Simulation summary

crystal; symmetry; case; functional; electron work function [eV]
hexagonal HfRuGa; P-62m, hexagonal; (10-10) facet, 6.1 Å thick layer; DFT-PBEsol; 4.31
tetragonal TaNb2Si2; P4/mbm, tetragonal; (100) facet, 13.4 Å thick layer; r2SCAN+SOC; 4.28
RuPtAl4; R-3m; (11-20) surface, 8.3 Å film; DFT-r2SCAN; 4.52
GdCo2Ge2; I4/mmm; (001) surface, ending in Ge over 2 Co; DFT-r2SCAN; 4.64
hexagonal Mg3La3AuIn2; P-62m, hexagonal; (10-10) facet, 6.6 Å thick layer; DFT-HSE06; 2.69
tetragonal ZrZn2Ga; P4/mmm, tetragonal; (113) facet; DFT-r2SCAN; 3.86
NiAgSe3; -; (010) slab, with a thickness of about 12 Å, orientation given in the ordered crystal's own axes; DFT-PBEsol; 5.17
orthorhombic Hf2Nb2CN2; Imm2, orthorhombic; (100) facet, 6.6 Å thick layer; DFT-r2SCAN; 2.97
triclinic La2CP; P1, triclinic; (001) facet, terminated by half a layer of La, with C beneath; DFT-r2SCAN; 2.01
tetragonal SrSc4Ni5; P4/mmm, tetragonal; (110) facet, 4.5 Å thick layer; DFT-PBEsol; 2.94
orthorhombic CaRu2GeC; Cmcm, orthorhombic; (100) facet, CaRu2GeC-terminated, with CaRu2GeC beneath; DFT-r2SCAN; 3.98
Tc3N2; R-3m; (01-15) surface; DFT-r2SCAN; 4.79
orthorhombic Ca3Pd2Al9; Immm, orthorhombic; (123) facet; r2SCAN+rVV10; 3.91
orthorhombic CaLaPdAu; Amm2, orthorhombic; (011) facet, terminated by half a layer of Ca, with Pd beneath; DFT-r2SCAN; 3.01
trigonal CrRu3Al2; P-3m1, trigonal; (10-13) facet; DFT-r2SCAN; 4.69
orthorhombic Ti3CuO; Cmcm, orthorhombic; (130) facet, Cu-terminated, with 3 Ti beneath; DFT-r2SCAN; 3.83
cubic SrPt4Ag; F-43m, cubic; (111) facet, terminated by half a layer of Ag, with 3 Pt beneath; DFT-r2SCAN; 4.88
BaAl2Ge2; I4/mmm; (104) surface; DFT-PBEsol; 3.50
NbV2; P63/mmc; (10-10) surface, 4.4 Å film; WC; 3.60
tetragonal Ni2MnGa; I4/mmm, tetragonal; (100) facet, 5.6 Å thick layer; DFT (LDA); 4.74
orthorhombic Pd2B; Pnnm, orthorhombic; (110) facet; DFT-r2SCAN; 4.34
Nb3Mo2Ru; -; (010) slab, slab thickness ca. 14 Å, Miller indices {110} in the underlying cubic lattice, Pt substitution at the outermost Ru positions; rev-vdW-DF2; 4.69
orthorhombic Ti2NiP5; Pnma, orthorhombic; (100) facet, P-terminated, with P beneath; DFT-r2SCAN; 4.80
tetragonal BaMgZn2Al; I-4m2, tetragonal; (101) facet, terminated by half a layer of Ba, with Al beneath; DFT-r2SCAN; 2.45